crystal; symmetry; case; functional; result
B₂GaLi₃O₆; P-1; calculated at 600 K; r2SCAN; "median speed (heat carriers along the best direction) 2.9 km/s; median lifetime (heat carriers along the best direction) 3.1 ps"
BaNiO₈P₂; P-3; calculated at 300 K; r2SCAN+U; "median speed (heat carriers along the best direction) 2.4 km/s; median lifetime (heat carriers along the best direction) 4.4 ps"
AlCa₂S₅Sc; Cmc2₁; calculated at 300 K; r2SCAN; "median speed (heat carriers along the worst direction) 2.4 km/s; median lifetime (heat carriers along the worst direction) 8.0 ps"
Cr₅CsSe₈; C2/m; calculated at 600 K; r2SCAN; "median speed (heat carriers along the best direction) 1.6 km/s; median lifetime (heat carriers along the best direction) 4.0 ps"